Calculated properties

crystal  space group  method  result
Al9Ni3Ca2  Cmcm  r²SCAN  mean atoms-in-molecules (AIM) charge on Ca 1.22 e; mean atoms-in-molecules (AIM) charge on Ni -3.10 e; mean atoms-in-molecules (AIM) charge on Al 0.76 e
VSe4I  C2/c  r2SCAN+rVV10  mean atoms-in-molecules (AIM) charge on V 1.38 e; mean atoms-in-molecules (AIM) charge on Se -0.31 e; mean atoms-in-molecules (AIM) charge on I -0.15 e